First-principles data

monoclinic C7H16NPSi [P21/m] was studied in r2SCAN+rVV10, where its electrons per atom (filled shells, N 2p) equals 3.6, its band centre from the valence band top (filled shells, N 2p) equals -5.65 eV, its electrons per atom (filled shells, H 1s) equals 0.6, its band centre from the valence band top (filled shells, H 1s) equals -5.09 eV, its electrons per atom (filled shells, Si 3p) equals 1.4 and its band centre from the valence band top (filled shells, Si 3p) equals -4.01 eV. triclinic BaAu2SnSe3S [P1] was studied in r2SCAN+rVV10 shifted to the HSE06 gap, where its theoretical onset above band gap equals 0.90 eV, its onset of direct absorption at 10 per μm equals 2.49 eV, its direct absorption at 589 nm equals 0.55 per μm and its efficiency of an ideal solar cell 0.5 μm thick by direct absorption equals 12.9 %. Within rVV10, trigonal SnPt3S8 [P-3m1] is found to have a lowest optical phonon at the zone centre (negative if imaginary) of 23.69 cm⁻¹. BaIn2Te2Se2 [Cccm] was studied in r2SCAN+rVV10, where its formation energy equals -1.09 eV/atom. SrTiF5 [C2/c] (at 6 GPa) was studied in evGW0@r2SCAN, where its theoretical band gap equals 4.67 eV. The (10-12) surface of hexagonal MgAlB4 [P6/mmm] was studied in r2SCAN+rVV10, where its surface energy equals 2.37 J/m2. rhombohedral InAl4Sb4As [R3m] was studied in PBEsol, where its formation energy equals -0.13 eV/atom. rhombohedral Mg3Ti2 [R-3m] (constrained to the Mg3Hf2 lattice) was studied in PBEsol, where its lowest optical phonon at the zone centre (negative if imaginary) equals 61.87 cm⁻¹. cubic LiTaOsGe [F-43m] was studied in PBEsol, where its theoretical band gap equals 0.55 eV. Within r²SCAN, trigonal Al2InSi3C3N3 [P31m] is found to have an electron effective mass of 0.37 m_e. Within HSE06, monoclinic ScAsSe3 [P21/m] is found to have a formation energy of -0.99 eV/atom. cubic Sr2InRuO6 [Fm-3m] was studied in r²SCAN, where its volume equals 13.2 Å³/atom. The (110) surface of Mo3Al2C [P4132] was studied in r²SCAN, where its work function equals 4.35 eV. Within HSE06, the (101) surface of alpha-cristobalite SiO2 [P41212] (12.3 Å film) is found to have a surface ionization energy of 9.45 eV. Experiment gives SiO2 (amorphous) a surface ionisation energy of 9.4 eV. Within PET-OMAD-S (machine-learned potential), orthorhombic TaNb5As2P4 [Imm2] (-1% biaxial strain parallel to (001)) (remark: without LO-TO splitting) is found to have a highest zone-center phonon of 383 cm-1. Within HSE06, a nearest-neighbor B_Si–Cl_C pair in 4H-SiC [P63mc] is found to have a net spin moment (charge +2) of 0 μB, a net spin moment (charge +1) of 1 μB, a net spin moment (charge 0) of 0 μB and a net spin moment (charge -1) of 1 μB. rhombohedral Ni3GaGe3 [R-3] was studied in r²SCAN, where its colour CIELAB (L*) equals 78, its colour CIELAB (a*) equals -1, its colour CIELAB (b*) equals 1 and its colour CIELAB (C*) equals 1. Within r²SCAN, tetragonal ZrNiRhSi2 [I-4m2] is found to have a formation energy of -0.92 eV/atom. KTlCoCl4 [P21/m] was studied in r2SCAN+U+rVV10, where its largest spin moment within a sphere equals 2.57 μB. orthorhombic SnSbO2Br [Cmcm] was studied in r²SCAN, where its electron effective mass equals 0.35 m_e. tetragonal Ba2Sc2Bi2P [I4/mmm] was studied in r2SCAN+rVV10, where its absorption of a small sphere in water (400 to 700 nm) equals 13 μm²/μm³ and its absorption of a small sphere in water (700 to 1350 nm) equals 4.9 μm²/μm³. Within r2SCAN+rVV10, monoclinic TlMnSbS3 [P21/m] is found to have a hole mass (at 3° from the normal to the ab plane) of 0.65 m_e, a hole mass (along b) of 1.5 m_e and a hole mass (at 3° from a) of 11 m_e. Within HSE06, rhombohedral CaTiO3 [R-3] is found to have a theoretical smallest direct gap of 5.485 eV. Experimentally, CaTiO3 (orthorhombic perovskite, Pnma) has a smallest direct gap of 3.5 eV (Gamma-Gamma, approximate). orthorhombic EuPdIn [Pnma] was studied in r²SCAN, where its mean Bader basin volume (Eu) equals 20.8 Å³, its mean Bader basin volume (Pd) equals 26.0 Å³ and its mean Bader basin volume (In) equals 24.1 Å³.